First-principles data

PBEsol+D3 gives AsCaH [P21/m, No. 11] a cell volume (6 atoms) of 107.6 Å³.

HSE06 hybrid DFT predicts that SrAlB2O6 [R-3] has a cell volume (hexagonal axes) of 328.6 Å³ and a number of atoms in the cell of 30.